Computed values

formula	space group	functional	result
CaBe2Ge2-type Ni2SmAs2	-	DFT-r2SCAN	nearest neighbours (Ni–As) 2.36 Å; nearest neighbours (Sm–Ni) 3.11 Å
Y2CaGe4O12	Cmme	DFT-r2SCAN	nearest neighbours (Ge–O) 1.71 Å; nearest neighbours (Y–O) 2.20 Å; nearest neighbours (Ca–O) 2.27 Å
Cs2CoNpO6	I4/mmm	r2SCAN+U	nearest neighbours (Co–O) 1.84 Å; nearest neighbours (Np–O) 1.85 Å; nearest neighbours (Cs–O) 2.95 Å
Cu3Pt12Ni	P4/mmm	DFT-r2SCAN	nearest neighbours (Ni–Pt) 2.72 Å; nearest neighbours (Pt–Pt) 2.72 Å; nearest neighbours (Pt–Cu) 2.73 Å
Ni2SiP	P21/c	DFT-r2SCAN	nearest neighbours (Ni–P) 2.22 Å; nearest neighbours (Ni–Si) 2.32 Å
ZrGaTlBr6	P-31c	r2SCAN+rVV10	nearest neighbours (Zr–Br) 2.64 Å; nearest neighbours (Ga–Br) 3.01 Å; nearest neighbours (Tl–Br) 3.24 Å
CrRuIr2	Pmm2	DFT-r2SCAN	nearest neighbours (Cr–Ru) 2.65 Å; nearest neighbours (Cr–Ir) 2.66 Å; nearest neighbours (Ru–Ir) 2.66 Å
Ti4ErCa3O12	Pm	r2SCAN+U	nearest neighbours (Ti–O) 1.95 Å; nearest neighbours (Er–O) 2.24 Å; nearest neighbours (Ca–O) 2.32 Å
InPt2Mg3Ca2	Cm	DFT-r2SCAN	nearest neighbours (Mg–Pt) 2.72 Å; nearest neighbours (Pt–In) 2.81 Å; nearest neighbours (Ca–Pt) 2.98 Å
Pa3Li3Se8	R-3m	r2SCAN+rVV10	nearest neighbours (Li–Se) 2.60 Å; nearest neighbours (Pa–Se) 2.80 Å
CuRh5S8	F-43m	DFT-r2SCAN	nearest neighbours (Cu–S) 2.28 Å; nearest neighbours (Rh–S) 2.29 Å
Ir2NaK3O9	P63/mmc	DFT-r2SCAN	nearest neighbours (Ir–O) 1.81 Å; nearest neighbours (Na–O) 2.27 Å; nearest neighbours (K–O) 2.94 Å
PdAu6Al2	C2/m	DFT-r2SCAN	nearest neighbours (Au–Al) 2.58 Å; nearest neighbours (Pd–Al) 2.66 Å
UBi3Rb3Te8	R-3m	r2SCAN+rVV10	nearest neighbours (U–Te) 3.09 Å; nearest neighbours (Bi–Te) 3.14 Å; nearest neighbours (Rb–Te) 3.63 Å
CoHf4Ge	I422	DFT-r2SCAN	nearest neighbours (Co–Ge) 2.69 Å; nearest neighbours (Hf–Ge) 2.77 Å
NiMg14CuO16	Pmmm	r2SCAN+U	nearest neighbours (Mg–O) 2.03 Å; nearest neighbours (Cu–O) 2.04 Å; nearest neighbours (Ni–O) 2.07 Å
La2Ga2Al	C2/m	DFT-r2SCAN	nearest neighbours (Ga–Al) 2.64 Å; nearest neighbours (La–Ga) 3.19 Å
ZnPt6Ir	C2/m	DFT-r2SCAN	nearest neighbours (Pt–Zn) 2.73 Å; nearest neighbours (Ir–Pt) 2.75 Å; nearest neighbours (Pt–Pt) 2.75 Å
Rh2TiHf3	P4mm	DFT-r2SCAN	nearest neighbours (Ti–Rh) 2.71 Å; nearest neighbours (Hf–Rh) 2.80 Å
Al3Ag2La	P6/mmm	DFT-r2SCAN	nearest neighbours (Ag–Al) 2.73 Å; nearest neighbours (La–Ag) 3.23 Å
LuRb3Si2O7	P63/mmc	DFT-r2SCAN	nearest neighbours (Si–O) 1.63 Å; nearest neighbours (Lu–O) 2.24 Å; nearest neighbours (Rb–O) 2.84 Å
Ra3Nb2O2(PO4)4	P-1	DFT-r2SCAN	nearest neighbours (P–O) 1.51 Å; nearest neighbours (Nb–O) 1.75 Å; nearest neighbours (Ra–O) 2.87 Å
PuK3P2S8	P21/c	r2SCAN+rVV10	nearest neighbours (P–S) 2.00 Å; nearest neighbours (Pu–S) 2.87 Å; nearest neighbours (K–S) 3.09 Å
Co2P2O7	P-1	r2SCAN+U	nearest neighbours (P–O) 1.52 Å; nearest neighbours (Co–O) 2.05 Å